Formula & Space group & Theory & Elastic constant (C24) [GPa] & Elastic constant (C25) [GPa] & Elastic constant (C26) [GPa] & Elastic constant (C34) [GPa] & Elastic constant (C35) [GPa] & Elastic constant (C36) [GPa] \\
\hline
LiH4IO6·H2O & P-1 & r²SCAN+rVV10 & 6.9 & -5.9 & 3.0 & 7.6 & -8.0 & 5.9 \\